Computed values

PET-OMAD-S (machine-learned potential) gives V2P [I4/mcm, #140] an atomic volume of 12.1 Å^3/atom.

DFT (LDA) gives ordered Sn0.375Si0.625 [P-43m, #215] an atomic volume of 24.1 Å^3/atom.